## intermetallic Sc2IrAgAl4 [No. 38]
r²SCAN results
longest Sc–neighbour distance in the first coordination sphere: 3.277 Å